Simulation summary

Task: estimate the HSE result for C4H6N4O in P21/c, no. 14.
Answer: calculated smallest direct gap 4.69 eV and calculated E_g^SOC 4.61 eV

Task: estimate the r²SCAN result for LiBa4Bi3O12 in Im-3m, no. 229 (uniaxial strain ε = -1% along [111]).
Answer: cell volume per atom 15.3 Å³ per atom

Q: What does r²SCAN give for Fe2Sb3Se in Pm, no. 6?
A: The elastic tensor component C44 is 53.5 GPa, the elastic tensor component C55 is 88.7 GPa, the elastic tensor component C66 is 76.4 GPa, the elastic tensor component C15 is -4.7 GPa, the elastic tensor component C25 is -1.2 GPa and the elastic tensor component C35 is -9.3 GPa.

Task: estimate the r2SCAN with spin–orbit coupling result for conduction electrons in Hf2ZrPd4Sb4 in I-42m, no. 121 (remark: The undoped crystal's own electrons and holes change the coefficient by 10 μV/K or more up to 10¹⁹ per cm³ at 900 K, and the second set's often at heavier doping and lower temperature too. Those values hang on the gap, and on giving electrons and holes the same relaxation time. HSE06 gives these bands a gap of 0.93 eV).
Answer: S at carrier concentration 1e+18 cm⁻³ and T = 300 K -574 μV/K, S at carrier concentration 1e+19 cm⁻³ and T = 300 K -378 μV/K, S at carrier concentration 1e+20 cm⁻³ and T = 300 K -201 μV/K and S at carrier concentration 1e+21 cm⁻³ and T = 300 K -72 μV/K

Task: estimate the r²SCAN result for Rh8SnGe2 in Immm.
Answer: unscreened Drude plasma frequency ħω_p 3.50 eV, lowest principal unscreened plasma frequency 3.30 eV, first (lowest) plasmon energy 20.77 eV, plasmonic quality factor −ε_1/ε_2 at 633 nm 0.36, total solar absorptance of an opaque surface 33 % and visible light transmittance of a 10 nm film 16 %

Task: estimate the r²SCAN result for Ta4Nb4Pt in I4/mmm.
Answer: EFG asymmetry parameter η at the Ta site 0.10, Nb-site V_zz 5.17 ×10²¹ V/m² and EFG asymmetry parameter η at the Nb site 0.11

Task: estimate the r²SCAN result for BaRhIn in C2/m, no. 12.
Answer: imaginary dielectric function ε_2 (interband only) at 0.5 eV 45, imaginary dielectric function ε_2 (interband only) at 0.75 eV 35, imaginary dielectric function ε_2 (interband only) at 1 eV 22, imaginary dielectric function ε_2 (interband only) at 1.25 eV 20, imaginary dielectric function ε_2 (interband only) at 1.5 eV 18 and imaginary dielectric function ε_2 (interband only) at 2 eV 14

Task: estimate the r²SCAN result for SrInGa2 in Pnma, no. 62.
Answer: CIE 1976 lightness 81, redness (a*) -1, b* value 0.00 and chroma C* 1